With PET-OMAD-S (machine-learned potential), we obtain for intermetallic KCdBi (P4/nmm) a volume of 32.8 Å³/atom. Calculations on Ba3MgTa2O9 (P-3m1) with BEEF-vdW yield a formation energy of -3.08 eV/atom. Calculations on C2H4Cl2Pt (P-1) with r2SCAN+rVV10 yield a formation energy of -0.28 eV/atom. Calculations on intermetallic SrMgPt (Pnma) with r2SCAN meta-GGA yield a mean on site force constant (Sr) of 70 N/m, a mean on site force constant (Mg) of 67 N/m and a mean on site force constant (Pt) of 66 N/m. With DFT (PBEsol), we obtain for Cd3Al3Sb3S2O (Cm) a highest zone-centre vibration of the computed cell of 637.1 cm⁻¹ and an energy of mixing from CdAlSbS and CdAlSbO in the R3m structure of 7.659 meV/atom. Calculations on the (010) Cu3POSe3 surface (Cm) (Cu termination above Se, from the bulk band edges) with HSE06 hybrid DFT yield a surface electron affinity of 4.44 eV. With r2SCAN meta-GGA, we obtain for intermetallic Ag2GaSn (P21/m) a unscreened plasma energy of free electrons of 6.58 eV, a least unscreened plasma energy over polarisations of 5.96 eV, a lowest plasmon of 11.63 eV, a plasmonic quality −ε1/ε2 at 633 nm of 0.97, a sunlight absorbed by an opaque piece of 22 % and a daylight through a 10 nm film of 19 %. Calculations on K2NaZnB5O10 (C2/c) with r2SCAN meta-GGA yield a mean Bader basin volume (K) of 20.4 Å³, a mean Bader basin volume (Na) of 9.4 Å³, a mean Bader basin volume (Zn) of 10.9 Å³, a mean Bader basin volume (B) of 1.7 Å³ and a mean Bader basin volume (O) of 17.4 Å³. Calculations on He migration by the interstitial mechanism in C (diamond-cubic, charge 0) with CCSD(T) embedded in RPA+ yield a migration barrier (in all three dimensions) of 2.30 eV. With r2SCAN+D3(BJ), we obtain for a two-dimensional crystal of TiBr2 (titanium dibromide) (C2/m) (3-layer) a cleavage energy of 0.31 J/m2. Calculations on nickel iron selenide (NiFeSe4) (P21/c) with r2SCAN and PBEsol+U yield a static dielectric constant of 17.8. Calculations on RaCo2(PO4)2·H2O (C2) with r2SCAN+U yield an energy above hull of 9 meV/atom, a density of 4.73 g/cm³ and a formation energy with spin-orbit coupling of -2.186 eV/atom. In the lab, AgGaP2Se6 (Pbca) shows a band gap of 2.6 eV (α, orthorhombic). Calculations on AgGaP2Se6 (Pbca) with HSE06 hybrid DFT yield a calculated band gap of 2.49 eV. Calculations on LaMn2Si2C (P4/mmm) (NM calculation) with DFT (PBEsol) yield a lattice constant a of 3.903 Å, a lattice constant c of 5.355 Å, a density of 6.452 g/cm³ and a mean distance to the nearest neighbour of 2.221 Å. With HSE06 hybrid DFT, we obtain for titanium ruthenium molybdenum nitride (Ti2RuMoN4) (P-6m2) (keeping the Ti2NbMoN4 lattice) a calculated band gap of 0.00 eV. Calculations on strontium hafnium tin selenide (Sr2HfSnSe6) (P4mm) with DFT-LDA yield a density of states within about 0.2 eV of the Fermi level of 0.420 states/eV per atom. With r2SCAN meta-GGA, we obtain for intermetallic VMn6Al5 (Immm) a volume of 14.0 Å³/atom. Calculations on Cr3NiAs4 (P2/m) with r2SCAN meta-GGA yield a mean Bader charge (Cr) of 0.96 e, a mean Bader charge (Ni) of 0.23 e and a mean Bader charge (As) of -0.78 e. With r2SCAN with HSE06 band edges, we obtain for Li_Mg in magnesium zinc oxide (Mg2ZnO3) (Cmc21) (remark: further charges may be stable) an emission width at 300 K (electron capture at charge 0) of 0.59 eV. Calculations on Ca3SeS2 (P-3m1) with r2SCAN meta-GGA yield an electron Frohlich coupling of 1.50, an electron polaron binding of 61 meV, an electron polaron mass of 0.57 m_e, a hole Frohlich coupling of 1.87, a hole polaron binding of 76 meV and a hole polaron mass of 1.1 m_e. Calculations on intermetallic Pd2CoNi (C2/m) with DFT (PBEsol) yield a bulk modulus of 212 GPa. With r2SCAN meta-GGA, we obtain for calcium platinum zinc germanide (Ca2Pt3ZnGe4) (P-4m2) a nearest neighbours (Pt–Ge) of 2.46 Å, a nearest neighbours (Zn–Ge) of 2.56 Å and a nearest neighbours (Ca–Ge) of 3.23 Å. Calculations on Hf2FeCoIr2Ga2 (P-4m2) with r2SCAN meta-GGA yield an elastic constant (C11) of 278 GPa, an elastic constant (C12) of 71.0 GPa, an elastic constant (C13) of 115 GPa, an elastic constant (C33) of 230 GPa, an elastic constant (C44) of 99.6 GPa and an elastic constant (C66) of 33.0 GPa. With DFT-LDA, we obtain for Mn3PtN (P-4m2) a Poisson's ratio (Hill average) of 0.222, a longitudinal speed of sound in a polycrystal of 5.461 km/s, a transverse speed of sound in a polycrystal of 3.265 km/s and an elastic Debye temperature of 490.0 K. Calculations on SrBi2Sc2O7 (R32) with r2SCAN meta-GGA yield an electron effective mass of 1.56 m_e. As measured, LaSi (Pnma) has a formation enthalpy of -130 kJ/mol (298 K). Calculations on FeB-type lanthanum monosilicide (Pnma) with DFT (PBEsol) yield a formation energy of -0.78 eV/atom. With r2SCAN+rVV10 with HSE06 band edges, we obtain for C2/c NdB3O6(10-1) on Fd-3m Si(100) (remark: 4f levels left out) a valence offset (film less substrate) of -3.12 eV and a conduction offset (film less substrate) of 3.21 eV. With r2SCAN+rVV10, we obtain for Ba8Bi3AsBr4 (R-3m) an energy above hull of 47 meV/atom, a cohesive energy of 3.89 eV/atom, a density of 5.32 g/cm³ and a formation energy with spin-orbit coupling of -1.734 eV/atom. Calculations on Se_Br in SrBiO2Br (Cmcm) (in the growth environment that most promotes this defect) with r2SCAN with HSE06 band edges yield a formation energy with Fermi level at valence band top (charge +1) of 0.45 eV, a formation energy with Fermi level at valence band top (charge 0) of 0.98 eV and a formation energy with Fermi level at valence band top (charge -1) of 2.15 eV. Calculations on intermetallic LaPdZnAl2 (Imm2) with r2SCAN meta-GGA yield a states at the Fermi level of 0.55 per eV per atom. Calculations on francium lithium iodide (Fr2Li3I5) (C2/m) with PET-MAD-S 1.6+D3(BJ) (machine-learned potential) yield a volume of 39.0 Å³/atom. With r2SCAN with HSE06 band edges, we obtain for S vacancy in Mg3SeS2 (Immm) (remark: further charges may be stable) an emission width at 300 K (hole capture at charge +1) of 0.50 eV.